1. AlO3Y [R-3c]: GGA-PBEsol unit cell volume (hexagonal axes, Z = 6) 302.1 Å³
2. C4Nb2TaV [R-3m]: MACE-MPA-0 (machine-learned potential) unit cell volume (hexagonal axes, 24 atoms) 259.7 Å³, volume per atom 10.82 Å³
3. Mo3Te4 [R-3]: r²SCAN+rVV10 unit cell volume (hexagonal axes) 1075 Å³, number of formula units Z 6
4. GeMo3Si5 [P-4m2]: r²SCAN unit cell volume 490.7 Å³, number of atoms in the cell 36